orthorhombic AgB3O5 (space group No. 33), temperature: 300 by r2SCAN -> largest principal value of the r2SCAN BTE lattice thermal conductivity tensor at room temperature 2.32 W/m·K, average LTC at room temperature excluding isotope scattering, from r2SCAN Boltzmann transport calculations 1.81 W/m·K, fractional four-phonon contribution to the inverse lifetime of heat-carrying phonons at room temperature from Boltzmann transport theory at the r2SCAN level 13.0 %, phonon mean-free-path at a normalised accumulated thermal conductivity of 0.5 at room temperature (Peierls–Boltzmann equation, r²SCAN) 2.5 nm, κ_ph,a (300 K, r2SCAN BTE) 2.32 W/m·K, BTE-calculated b-direction phonon thermal conductivity κ_ph at room temperature in r2SCAN 1.43 W/m·K